Simulation summary

With r²SCAN, we obtain for epsilon-Ti2N (P42/mnm) a sum of the elastic compliance constants s11 and s12 at 0 K of 2.18 1/TPa, a 0 K compliance matrix element S13 of -0.52 1/TPa and a 0 K compliance matrix element S33 of 2.46 1/TPa. With r2SCAN+rVV10, we obtain for In4GeSb2Te (I-42m) (remark: without LO-TO splitting) a highest phonon wavenumber at q = 0 (without LO–TO splitting) of 232 cm⁻¹. With r²SCAN, we obtain for Bi at infinite dilution in δ-NbN (remark: it replaces Nb; with a chemical potential of -0.69 eV for the replaced atom) a solution energy E_sol (elemental solute reference) of 4.54 eV. With r2SCAN+rVV10, we obtain for PtIrS4 (C2/m) a ρλ along the worst axis of 36.0 ×10⁻¹⁶ Ω m². In the lab, Er2CdS4 (Fd-3m) shows an optical gap of 1.8 eV (spinel, approximate, optical absorption). With vdW-DF3-opt2, we obtain for Er2CdS4 (Fd-3m) (remark: 4f levels left out) a calculated band gap of 1.04 eV. With r2SCAN+rVV10, we obtain for LiI (100) [Fm-3m] deposited on TiCoSb (100) [F-43m] an ideal work of separation of 1.19 J/m2, a shortest interatomic distance across the interface of 2.68 Å and an interfacial dipole of -1.12 eV. With DD-RSH-CAM, we obtain for LaSb5O12 (R-3m) a calculated widest gap in the density of states around EF of 5.622 eV and a calculated HOMO-LUMO energy gap ΔEHL of 5.622 eV. Calculations on Ba3ZnTe2O9 (P-3m1) with r²SCAN yield a volume-normalized absorption cross section of a small nanosphere in water (400–700 nm) of 5.9 μm²/μm³ and a volume-normalized absorption cross section of a small nanosphere in water (700–1350 nm) of 18 μm²/μm³. With r2SCAN + SOC, we obtain for negative charge carriers (e⁻) in YBiSn2O7 (Imma) a largest ratio of power factor to scattering time at room temperature with a thermopower of at least 100 μV/K in magnitude of 3.2 ×10¹⁰ W/(m K² s). Calculations on CuGaMo2O8 (C2/c) with r2SCAN shifted to the HSE06 gap yield a calculated absorption threshold measured from the band-gap energy of 0.23 eV, an E_onset (direct absorption, α = 10/μm) of 1.53 eV, an α_direct at λ = 589 nm of 31 per μm and an ideal PCE at 0.5 μm absorber thickness (direct transitions only) of 26.0 %. With r²SCAN, we obtain for BaPd4SbAs2 (P4/mmm) a bulk modulus B0 of 92 GPa. With r2SCAN with HSE06 band edges, we obtain for Mg on Cd's site in Mg5CdS6 (C2/m) (in the growth that favours it most) (remark: Its formation energy is below zero at every Fermi level, so either the crystal takes up this defect in bulk, or a competing phase that would limit it isn't listed) a formation energy in the +2 charge state with the Fermi level at the valence band maximum of 0.03 eV and a formation energy in the 0 charge state with the Fermi level at the valence band maximum of -0.32 eV. Calculations on Hf2TiCu2Zn5 (P4/mbm) with r²SCAN yield a magnitude of CQ(Ti) of 5.71 MHz, a frequency of the uppermost Ti NQR line of 1.22 MHz, a Vzz(Cu) of -4.19 ×10²¹ V/m², an EFG asymmetry parameter η at the Cu site of 0.65, a magnitude of CQ(Cu) of 22.3 MHz and a frequency of the uppermost Cu NQR line of 11.9 MHz. With r2SCAN+rVV10, we obtain for Cs2Y2Te3Se (P3m1) an energy separation between the two highest valence bands of 0.00 eV. Calculations on CsCa2TaO5 (Immm) with GGA-PBEsol yield a modulus of rigidity (Hill average) of 59.75 GPa, a Young's modulus (Voigt–Reuss–Hill average) of 152.9 GPa, a Poisson's ratio (Voigt–Reuss–Hill average) of 0.280, a longitudinal sound velocity vl (polycrystalline) of 5.750 km/s and a transverse sound velocity vt of the polycrystalline aggregate of 3.181 km/s. Calculations on Sb2Se3 (C2/m) with r2SCAN+rVV10 yield a phonon contribution to the Helmholtz free energy (T = 50 K) of 19 meV per atom, a phonon contribution to the Helmholtz free energy (T = 100 K) of 12 meV per atom, a phonon contribution to the Helmholtz free energy (T = 200 K) of -16 meV per atom, a phonon contribution to the Helmholtz free energy (T = 298 K) of -56 meV per atom, a phonon contribution to the Helmholtz free energy (T = 600 K) of -223 meV per atom and a phonon contribution to the Helmholtz free energy (T = 1000 K) of -505 meV per atom. With r2SCAN + SOC, we obtain for Sr4Sb2O9 (P21/c) a SOC-induced valence-band spin splitting of 0.00 meV, an α (VB spin splitting) of 0.00 eV Å, a spin splitting ΔCB of 0.00 meV and a conduction-band spin-splitting constant α of 0.00 eV Å. With r²SCAN, we obtain for Li4P2O7 (P-1) a frequency of the most intense IR-active phonon of 911 cm⁻¹, an intensity of the strongest IR band of 1042 km/mol, a total integrated IR intensity of 7297 km/mol and a highest infrared-active longitudinal optical mode frequency of 1256 cm⁻¹. With r2SCAN+U, we obtain for Sr2FeNpO6 (P21/c) a local magnetic moment on Fe of 3.38 μ_B and a local magnetic moment on Np of 1.14 μ_B. With r2SCAN+U, we obtain for CaEuFeNbO6 (F-43m) a local magnetic moment on Eu of 6.70 μ_B, a local magnetic moment on Fe of -3.95 μ_B and a local magnetic moment on O of -0.10 μ_B. Calculations on Y5RhPd2 (Pbam) with r²SCAN yield an unscreened plasma frequency of 2.52 eV, an rms Fermi velocity ⟨v_F²⟩^(1/2) of 2.87 ×10⁵ m/s, a ρ·λ of 24.1 ×10⁻¹⁶ Ω m², a minimum plasma frequency of 1.97 eV, a ħω_p (max) of 3.30 eV and a resistivity × MFP along the best axis of 15.0 ×10⁻¹⁶ Ω m². Calculations on the C_O defect in monoclinic HfO2 (site multiplicity 4, Wyckoff letter e, coordinates 0.43 0.17 0.66) with r2SCAN with HSE06 band edges yield a (4+/3+) charge transition level above the VBM of 2.18 eV, a (4+/3+) charge transition level below the CBM of 3.51 eV, a (-/2-) charge transition level above the VBM of 3.54 eV and a (-/2-) charge transition level below the CBM of 2.15 eV. With r2SCAN with HSE06 band edges, we obtain for Si on Sb's site in ScTiSbO6 (P-31c) (in the growth that favours it most) a formation energy in the 0 charge state with the Fermi level at the valence band maximum of 2.36 eV and a formation energy in the -1 charge state with the Fermi level at the valence band maximum of 3.54 eV. With r2SCAN + SOC, we obtain for negative charge carriers (e⁻) in Sr2CaAl2As4 (C2/m) (remark: The undoped crystal's own electrons and holes change the coefficient by 10 μV/K or more up to 10¹⁸ per cm³ at 600 K and up to 10¹⁹ at 900 K, and the second set's often at heavier doping and lower temperature too. Those values hang on the gap, and on giving electrons and holes the same relaxation time. r2SCAN usually makes a gap too narrow. HSE06 gives these bands a gap of 0.78 eV) a maximum S²σ/τ at room temperature of 5.9 ×10¹⁰ W/(m K² s), a maximum S²σ/τ at 600 K of 19 ×10¹⁰ W/(m K² s) and a maximum S²σ/τ at 900 K of 37 ×10¹⁰ W/(m K² s).